{"formula": "TiCo8 intermetallic", "sg": "I4/mmm", "case": "V_Co× center (next to 11 Co and 1 Ti), calculated in a cell of 27 atoms", "xc": "DFT-r2SCAN", "remark": "doubtful", "mean radial shift ⟨Δr⟩ of the defect's first neighbours (negative if inward) [Å]": -0.027, "maximum displacement of a host atom from its unrelaxed position [Å]": 0.207}
{"formula": "La7In intermetallic", "sg": "Fm-3m", "case": "V_In× center, calculated in a cell of 32 atoms", "xc": "DFT-r2SCAN", "mean radial shift ⟨Δr⟩ of the defect's first neighbours (negative if inward) [Å]": 0.178, "maximum displacement of a host atom from its unrelaxed position [Å]": 0.178}
{"formula": "IrCoNi2Al4 intermetallic", "sg": "I4mm", "case": "V_Ni× center (14-fold site), calculated in a cell of 32 atoms", "xc": "DFT-r2SCAN", "mean radial shift ⟨Δr⟩ of the defect's first neighbours (negative if inward) [Å]": -0.025, "maximum displacement of a host atom from its unrelaxed position [Å]": 0.062}
{"formula": "Fe2Pd9Ni intermetallic", "sg": "P4/mmm", "case": "V_Fe× center, calculated in a cell of 48 atoms", "xc": "DFT-r2SCAN", "mean radial shift ⟨Δr⟩ of the defect's first neighbours (negative if inward) [Å]": 0.004, "maximum displacement of a host atom from its unrelaxed position [Å]": 0.040}